With r²SCAN, we obtain for the zirconium palladium silicide Zr4PdSi (P4/mcc, No. 124) a resistivity times mean free path along worst axis of 30.4 ×10⁻¹⁶ Ω m².

With r²SCAN, we obtain for the copper gold tin selenide Cu2AuSnSe4 (I-42m, No. 121) a resistivity times mean free path along worst axis of 25.0 ×10⁻¹⁶ Ω m².

Calculations on CaNi intermetallic (Pnma, No. 62) with r²SCAN yield a resistivity times mean free path along worst axis of 45.7 ×10⁻¹⁶ Ω m².

With r²SCAN, we obtain for Ag12GaAl3 (P4/mmm) a resistivity times mean free path along worst axis of 10.1 ×10⁻¹⁶ Ω m².